Task: estimate the r²SCAN result for Y₂RuO₆ in P2₁/c, monoclinic.
Answer: theoretical smallest direct gap 0.94 eV

Q: What does r²SCAN+rVV10 give for C₂H₃CuN₄S in P2₁/c, monoclinic?
A: The C46 is -1.9 GPa.

Task: estimate the r²SCAN result for SrAlSi in P63/mmc.
Answer: resistivity–mean free path product along the worst axis 38.5 ×10⁻¹⁶ Ω m²

Task: estimate the r²SCAN result for Fe2Mn in C2/m (+3% uniaxial strain along [010]).
Answer: theoretical band-gap energy 0.00 eV

Q: What does HSE06 give for Mg₄Au₃In in R-3m, rhombohedral?
A: The theoretical band-gap energy is 0.00 eV.

Task: estimate the r²SCAN+rVV10 with HSE06 band edges result for a fcc Au(111)/monoclinic MnPS₃(001) Schottky contact, lattice match 2 (remark: this method failed a lab check: a barrier's change between two metals on one substrate).
Answer: n-type barrier height 0.774 eV and p-type barrier height 2.21 eV

Q: What does r²SCAN give for Sc₂ZrZn₆ in P6/mmm, hexagonal?
A: The orbital-resolved DOS at EF for Sc 3d (eV⁻¹ per Sc atom) is 1.11, the orbital-resolved DOS at EF for Zr 4d (eV⁻¹ per Zr atom) is 1.20 and the orbital-resolved DOS at EF for Zn 3d (eV⁻¹ per Zn atom) is 0.016.

Q: What does r²SCAN give for LiAlGeSi6As2 in P21/m?
A: The formation energy from the elements is -0.20 eV/atom.

Q: What does r²SCAN+rVV10 give for K₃NaNp₂Se₆ in C2/m, monoclinic?
A: The E_above_hull is 0.0 meV per atom, the E_coh per atom is 4.12 eV/atom, the theoretical density is 5.14 g/cm³ and the E_form (SOC) is -1.622 eV/atom.

Task: estimate the r²SCAN result for NiPt₆Si₂ in C2/m, monoclinic.
Answer: interband part of Im ε(ω) at a photon energy of 0.5 eV 72, interband part of Im ε(ω) at a photon energy of 0.75 eV 50, interband part of Im ε(ω) at a photon energy of 1 eV 44, interband part of Im ε(ω) at a photon energy of 1.25 eV 45, interband part of Im ε(ω) at a photon energy of 1.5 eV 38 and interband part of Im ε(ω) at a photon energy of 2 eV 21

Q: What does r²SCAN give for BaPt₆B₂ in P6/mmm, hexagonal?
A: The C11 is 237 GPa, the C12 is 132 GPa, the C13 is 94.9 GPa, the C33 is 357 GPa and the C44 is 21.1 GPa.

Q: What does HSE06 give for the phosphorus–arsenic complex (P(Ge)–As(Ge)) in germanium?
A: The complex binding energy (Fermi level at the valence band maximum, energy released on pairing) is -0.61 eV, the complex binding energy (Fermi level in the middle of the gap, energy released on pairing) is -0.46 eV, the complex binding energy (Fermi level at the conduction band minimum, energy released on pairing) is 0.29 eV and the complex binding energy (neutral defects, energy released on pairing) is 0.29 eV.

Task: estimate the r²SCAN result for Sc₄HfP₅ in Immm, orthorhombic.
Answer: resistivity–mean free path product along the worst axis 37.3 ×10⁻¹⁶ Ω m²

Task: estimate the r²SCAN result for the (101) surface of LaCoAsH in P4/nmm.
Answer: specific surface energy 1.04 J/m^2

Q: What does SevenNet-0 (machine-learned potential) give for ZrRuFePb in F-43m, cubic?
A: The lowest zone-centre optic mode frequency (negative when imaginary) is 72.75 cm⁻¹.

Q: What does r²SCAN give for Mg₇Pd₂In₂ in Immm, orthorhombic?
A: The formation energy from the elements is -0.33 eV/atom.